DFT results

| formula | symmetry | method | ratio of POP to total scattering rate for holes in the pristine crystal at T = 900 K [%] | best-to-worst-axis S²σ ratio at 900 K from AMSET, at the hole concentration that maximises the best-axis S²σ | peak thermoelectric power factor (PF) for holes along the most favorable axis calculated with AMSET at 900 K [μW/(cm K²)] | electrical conductivity σ computed with AMSET for 10¹⁹ cm⁻³ hole doping at 900 K [S/cm] | μh (p = 10¹⁹ cm⁻³, 900 K, AMSET) [cm²/Vs] |
|---|---|---|---|---|---|---|---|
| Zn3TeS2 | Cc | AMSET without the carriers' screening of phonons (r2SCAN's bands fitted to HSE06's, with spin-orbit coupling) | 93 | 3.3 | 12.1 | 7 | 5 |